First-principles data

NbBO4 (I41/a) was studied in DD-r2SCANH with spin-orbit coupling, where its minimum direct energy gap less the fundamental gap with the dielectric-dependent hybrid DD-r²SCANH equals 0.10 eV.